DFT results

Compound	Symmetry	Method	Result
AsBa$_{4}$	Fdd2	r2SCAN+rVV10	hull distance 60 meV atom⁻¹; cohesive energy 3.02 eV/atom; N(E$_{F}$) 0.15 per eV per atom; bare Sommerfeld coefficient 1.70 mJ/(mol K²); density 3.75 g/cm^3
BaNi$_{2}$P$_{2}$	I4/mmm	PBEsol+DMFT at 600 K with a fixed double counting	smaller of the magnetic-ion shares of the valence and conduction band edge states in DMFT, taken as 0 when no gap exists or a wide band sets it 0.00 %; electronic heat capacity coefficient by DMFT 9.0 mJ/(mol K²)